Task: estimate the r2SCAN result for Ni_Pt in Ra2ScPtO6 (Fm-3m) (substitution level 1/4).
Answer: electron spin polarization in an energy window around EF -36.35 %

Q: What does TM give for MnNbAl (P6_3/mmc) (lattice parameters set to TiNbAl values)?
A: The electron spin polarization in an energy window around EF is -2.61 % and the maximum atom-resolved spin moment is 3.121 μ_B.

Q: What does PBEsol give for CePdIn2 (Cmcm)?
A: The electron spin polarization in an energy window around EF is 73.78 % and the maximum atom-resolved spin moment is 0.527 μ_B.

Q: What does PBEsol give for N substituting for S (next to 1 Cu and 3 Ti) in Cu2Ti3CrS8 (R-3m) (1 in 16) (remark: not the ground state; doubtful)?
A: The electron spin polarization in an energy window around EF is -14.25 % and the total spin magnetic moment of the cell is 5.161 μ_B.